Crystal & Space group & Method & Remark & Result \\
\hline
rhombohedral ZnTiO$_3$ & R$\bar{3}$c, no. 167 & r2SCAN & - & pressure coefficient of the band gap dE_g/dP 14.5 meV/GPa; computed band-gap deformation potential dE_g/d ln V -3.13 eV; computed volume deformation potential of the minimum direct band gap -2.80 eV; bulk modulus 215 GPa \\
tetragonal Er$_2$Ge$_2$O$_7$ & - & r2SCAN & 4f levels left out & pressure coefficient of the band gap dE_g/dP 36.9 meV/GPa; computed band-gap deformation potential dE_g/d ln V -5.77 eV; computed volume deformation potential of the minimum direct band gap -5.77 eV; bulk modulus 157 GPa \\
cubic Y$_2$GeSe$_4$ & Fd$\bar{3}$m, no. 227 & r²SCAN+rVV10 & - & pressure coefficient of the band gap dE_g/dP -79.5 meV/GPa; computed band-gap deformation potential dE_g/d ln V 4.13 eV; computed volume deformation potential of the minimum direct band gap 4.14 eV; bulk modulus 51.9 GPa \\
Ba2BiPdO6 & C2/m & r2SCAN & - & pressure coefficient of the band gap dE_g/dP 2.1 meV/GPa; computed band-gap deformation potential dE_g/d ln V -0.19 eV; computed volume deformation potential of the minimum direct band gap -0.39 eV; slope of ln(magnetic moment) vs. ln(volume) 0.20; bulk modulus 91.1 GPa \\
NiSc2B4O10 & P21/c & r²SCAN+U & - & pressure coefficient of the band gap dE_g/dP 7.1 meV/GPa; computed band-gap deformation potential dE_g/d ln V -1.47 eV; computed volume deformation potential of the minimum direct band gap -1.82 eV; slope of ln(magnetic moment) vs. ln(volume) -0.03; bulk modulus 209 GPa \\
HoWB4 & Pbam & r2SCAN & 4f levels left out & pressure coefficient of the band gap dE_g/dP -6.1 meV/GPa; computed band-gap deformation potential dE_g/d ln V 1.42 eV; computed volume deformation potential of the minimum direct band gap 0.70 eV; bulk modulus 233 GPa \\
Na4CoTeO6 & P2/c & r²SCAN+U & - & pressure coefficient of the band gap dE_g/dP 37.5 meV/GPa; computed band-gap deformation potential dE_g/d ln V -3.00 eV; computed volume deformation potential of the minimum direct band gap -3.10 eV; slope of ln(magnetic moment) vs. ln(volume) -0.01; bulk modulus 80.1 GPa \\
rhombohedral NaBaB$_9$O$_{15}$ & R3c, no. 161 & r2SCAN & - & pressure coefficient of the band gap dE_g/dP 76.9 meV/GPa; computed band-gap deformation potential dE_g/d ln V -3.71 eV; computed volume deformation potential of the minimum direct band gap -3.71 eV; bulk modulus 48.3 GPa \\
MgAl6O10 & Cm & r2SCAN & - & pressure coefficient of the band gap dE_g/dP 21.8 meV/GPa; computed band-gap deformation potential dE_g/d ln V -4.47 eV; bulk modulus 205 GPa \\
monoclinic Cu$_2$HgSiSeS$_3$ & Cm, no. 8 & r2SCAN & - & pressure coefficient of the band gap dE_g/dP 42.1 meV/GPa; computed band-gap deformation potential dE_g/d ln V -3.21 eV; computed volume deformation potential of the minimum direct band gap -3.21 eV; bulk modulus 76.1 GPa \\
hexagonal Y$_3$CuSnS$_7$ & P6$_3$, no. 173 & r2SCAN & - & pressure coefficient of the band gap dE_g/dP 27.8 meV/GPa; computed band-gap deformation potential dE_g/d ln V -1.76 eV; computed volume deformation potential of the minimum direct band gap -1.77 eV; bulk modulus 63.2 GPa \\
Dy3NiGaS7 & P63 & r2SCAN & 4f levels left out; 4f moments left out & pressure coefficient of the band gap dE_g/dP -25.8 meV/GPa; computed band-gap deformation potential dE_g/d ln V 1.78 eV; computed volume deformation potential of the minimum direct band gap 1.36 eV; slope of ln(magnetic moment) vs. ln(volume) 0.11; bulk modulus 68.9 GPa \\
K17Fe5O16 & Cm & r²SCAN+U & - & pressure coefficient of the band gap dE_g/dP 76.1 meV/GPa; computed band-gap deformation potential dE_g/d ln V -3.52 eV; computed volume deformation potential of the minimum direct band gap -3.39 eV; slope of ln(magnetic moment) vs. ln(volume) 0.06; bulk modulus 46.3 GPa \\
orthorhombic Tl$_2$VF$_6$ & Immm, no. 71 & r²SCAN+U & - & pressure coefficient of the band gap dE_g/dP -31.3 meV/GPa; computed band-gap deformation potential dE_g/d ln V 0.73 eV; computed volume deformation potential of the minimum direct band gap 0.45 eV; slope of ln(magnetic moment) vs. ln(volume) -0.03; bulk modulus 23.4 GPa \\
PbLu2S4 & Pnma & r2SCAN & - & pressure coefficient of the band gap dE_g/dP 31.7 meV/GPa; computed band-gap deformation potential dE_g/d ln V -2.01 eV; computed volume deformation potential of the minimum direct band gap 1.37 eV; bulk modulus 63.4 GPa \\
cubic ordered Mg$_{0.25}$Cd$_{0.75}$S & P$\bar{4}$3m, no. 215 & r²SCAN+rVV10 & - & pressure coefficient of the band gap dE_g/dP 48.0 meV/GPa; computed band-gap deformation potential dE_g/d ln V -3.00 eV; computed volume deformation potential of the minimum direct band gap -3.00 eV; bulk modulus 62.4 GPa \\
LaAg3S3 & R-3 & r2SCAN & - & pressure coefficient of the band gap dE_g/dP 13.6 meV/GPa; computed band-gap deformation potential dE_g/d ln V -0.80 eV; computed volume deformation potential of the minimum direct band gap -0.80 eV; bulk modulus 58.6 GPa \\
monoclinic ordered MgTe$_{0.5}$Se$_{0.5}$ & Cm, no. 8 & r²SCAN+rVV10 & - & pressure coefficient of the band gap dE_g/dP 85.8 meV/GPa; computed band-gap deformation potential dE_g/d ln V -3.79 eV; computed volume deformation potential of the minimum direct band gap -3.89 eV; bulk modulus 44.2 GPa \\
cubic TiIrZnAl & F$\bar{4}$3m, no. 216 & r2SCAN & - & pressure coefficient of the band gap dE_g/dP 8.3 meV/GPa; computed band-gap deformation potential dE_g/d ln V -1.53 eV; computed volume deformation potential of the minimum direct band gap -1.74 eV; bulk modulus 185 GPa \\
AgGaTeSe & I212121 & r²SCAN+rVV10 & - & pressure coefficient of the band gap dE_g/dP 54.9 meV/GPa; computed band-gap deformation potential dE_g/d ln V -2.91 eV; computed volume deformation potential of the minimum direct band gap -2.91 eV; bulk modulus 53.0 GPa \\
RbIn(SeO3)2 & Pnma & r2SCAN & - & pressure coefficient of the band gap dE_g/dP 33.0 meV/GPa; computed band-gap deformation potential dE_g/d ln V -0.97 eV; computed volume deformation potential of the minimum direct band gap -0.97 eV; bulk modulus 29.4 GPa \\
Pb2VO2(SeO3)2Cl & P21 & r2SCAN & - & pressure coefficient of the band gap dE_g/dP -79.1 meV/GPa; computed band-gap deformation potential dE_g/d ln V 3.10 eV; computed volume deformation potential of the minimum direct band gap 3.04 eV; bulk modulus 39.1 GPa \\
orthorhombic Sc$_2$TeS$_2$ & Immm, no. 71 & r²SCAN+rVV10 & - & pressure coefficient of the band gap dE_g/dP -85.4 meV/GPa; computed band-gap deformation potential dE_g/d ln V 4.64 eV; computed volume deformation potential of the minimum direct band gap 1.61 eV; bulk modulus 54.4 GPa \\
Tl2CuAsO4 & P21 & r2SCAN & - & pressure coefficient of the band gap dE_g/dP -48.6 meV/GPa; computed band-gap deformation potential dE_g/d ln V 0.99 eV; computed volume deformation potential of the minimum direct band gap 1.13 eV; bulk modulus 20.5 GPa \\